Simulation summary

Calculations on K2CuTaSe4 [Fddd] with r2SCAN+rVV10 yield a ΔE_hull of 0.0 meV/atom, a cohesive energy of 4.23 eV atom⁻¹, a ρ_calc of 4.66 g/cm3 and a ΔH_f (incl. SOC) of -1.086 eV atom⁻¹.